Crystal & Space group & Method & Re εr at 633 nm wavelength & Absorptive part ε2 of the complex permittivity for 633 nm light \\
\hline
VMnRuAl & P4mm & r²SCAN & 10 & 30 \\
NbVGaC & P-3m1 & r²SCAN & 8.8 & 20 \\
BaMg8Zn4 & I4/mmm & r²SCAN & -25 & 20 \\
NbNiAs & Pnma & r²SCAN & 5.6 & 21 \\